r²SCAN run on BaYF5 (C2/c) finished: energy above hull = 144 meV/atom, cohesive energy = 5.76 eV/atom, density = 3.58 g/cm³
r²SCAN+rVV10 run on monoclinic Cl₆DyNa₃ (P2₁/c) finished: electron density of states mass = 13 m_e, effective density of conduction states at 300 K = 1.2e+21 per cm³, distance to the next conduction band = 0.00 eV, hole mass = 3.7 m_e, hole density of states mass = 4.4 m_e, effective density of valence states at 300 K = 2.3e+20 per cm³
r²SCAN run on ScFeGa (Imma) finished: mean Bader charge (Sc) = 1.44 e, mean Bader charge (Fe) = -0.62 e, mean Bader charge (Ga) = -0.82 e
r²SCAN run on cubic CuGa₄InO₈ (F4̄3m), neutral oxygen-site vacancy (next to 1 Cu and 3 Ga), calculated in a cell of 28 atoms finished: mean outward shift of the defect site's first shell of neighbours = -0.236 Å, largest shift of a host atom = 0.774 Å
r²SCAN with HSE06 band edges run on tetragonal As₄Mg (P4₁2₁2), selenium incorporated on the arsenic sublattice, 8b position, fractional coordinates 0.02, 0.9, 0.13 finished: emission width at 300 K (hole capture at charge 0) = 0.35 eV
r²SCAN+rVV10 with HSE06 band edges run on orthorhombic AlBa₂SbSe₅ (Cmc2₁), selenium-site vacancy, crystallographic site 4a located at 0, 0.29, 0.01 (remark: further charges may be stable) finished: zero phonon line (electron capture at charge +1) = 0.99 eV, relaxation energy (electron capture at charge +1) = 0.58 eV, mean phonon energy (electron capture at charge +1) = 16 meV, lower bound on the Huang Rhys factor (electron capture at charge +1) = 36.2, classical barrier to nonradiative capture (electron capture at charge +1) = 0.07 eV, emission peak if radiative (electron capture at charge +1) = 0.41 eV
r²SCAN run on orthorhombic IrNb (Pmma) finished: resistivity times mean free path along worst axis = 11.4 ×10⁻¹⁶ Ω m²
r²SCAN run on tetragonal BaO₅PdPr₂ (P4/mbm) finished: electron Frohlich coupling = 5.04, electron polaron binding = 252 meV, mean longitudinal polar phonon = 46 meV
LDA run on rhombohedral Al₄As₃Sb (R3m) finished: bulk modulus = 68 GPa
r²SCAN+rVV10 run on trigonal Al₃Cl₁₂Ho (P3₁12) finished: distance to the next valence band = 0.00 eV
HSE run on orthorhombic Ba₃Cu₂O₅ (Immm) finished: electronic permittivity = 4.72, refractive index = 2.17, birefringence = 0.414, reflectance below the gap = 0.137, electronic polarisability = 21.5 Å³ per formula unit
r²SCAN run on monoclinic Al₂Au₆Ge (C2/m) finished: electrons per atom (filled shells, Au 5d) = 9.7, band centre from the Fermi level (filled shells, Au 5d) = -4.92 eV, electrons per atom (filled shells, Al 3p) = 2.3, band centre from the Fermi level (filled shells, Al 3p) = -4.17 eV, electrons per atom (filled shells, Ge 4s) = 1.7, band centre from the Fermi level (filled shells, Ge 4s) = -8.31 eV
r²SCAN run on SrNiCu3 (Cmcm) finished: mean Bader charge (Sr) = 1.29 e, mean Bader charge (Ni) = -0.32 e, mean Bader charge (Cu) = -0.32 e
HSE run on rhombohedral Cl₆SbY (R3̄) finished: calculated band gap = 3.85 eV
HSE run on Ca2Tc2CP2 (C2/m) finished: calculated band gap = 0.00 eV
r²SCAN+rVV10 run on ReOF4 (C2/c), (100) surface, ending in half a plane of F over F, 2 F, Re, OF, Re and OF finished: outer atoms move out from slab middle (F) = -0.03 Å
r²SCAN run on Rb2SrPu3O12 (P-1) finished: formation energy = -2.60 eV per atom
r²SCAN+U+rVV10 run on triclinic CuMgO₁₀Se₄ (P1̄) finished: exfoliation energy = 29.3 meV/Å², exfoliation energy without the dispersion term = 14.2 meV/Å²
r²SCAN run on cubic AuCaCu₄ (F4̄3m) finished: reflectance (450 nm) = 55 %, reflectance (550 nm) = 57 %, reflectance (633 nm) = 60 %, reflectance (650 nm) = 60 %
EAM (force field) run on cubic Ni₃W (Pm3̄m) finished: elastic constant C11 = 189.3 GPa, elastic constant C12 = 223.9 GPa, elastic constant C44 = 147.5 GPa
r²SCAN run on η-carbide CCr₃Nb₃ finished: reflectance (450 nm) = 57 %, reflectance (550 nm) = 62 %, reflectance (633 nm) = 62 %, reflectance (650 nm) = 62 %
r²SCAN run on tetragonal La₂Ni₄PSi₃ (P4mm) finished: bulk modulus = 125 GPa
HSE12s run on rhombohedral Al₂B₂O₇Sr (R32) finished: calculated band gap = 6.65 eV
r²SCAN run on hexagonal FePZr (P6̄2m) finished: volume = 14.5 Å³ per atom